| Formula | Symmetry | Theory | Result |
|---|---|---|---|
| orthorhombic CoAlY | Pnma, orthorhombic | r²SCAN | unit cell volume (12 atoms) 213.4 Å³ |
| monoclinic Cu2AlS3 | Cc, monoclinic | r²SCAN | unit cell volume (24 atoms) 434.4 Å³; volume per atom 18.10 Å³ |
| orthorhombic Y3CSe2 | Immm, orthorhombic | r²SCAN | unit cell volume (Z = 2) 258.1 Å³; volume per atom 21.51 Å³ |
| orthorhombic Ta2O5 | Cmmm, orthorhombic | LDA | unit cell volume (14 atoms) 190.5 Å³ |
| rhombohedral W2NiAl3 | R-3m, rhombohedral | GGA-PBEsol | unit cell volume (hexagonal axes, 18 atoms) 244.2 Å³ |
| trigonal Ru2Ni | P-3m1, trigonal | r²SCAN | unit cell volume 38.20 Å³; number of atoms in the cell 3 |
| cubic WS3 | Pm-3m, cubic | vdW-DF-C09 | unit cell volume 100.8 Å³; number of atoms in the cell 4 |
| triclinic Ag2InAlTe2Se2 | P1, triclinic | GGA-PBEsol | unit cell volume (8 atoms) 227.2 Å³ |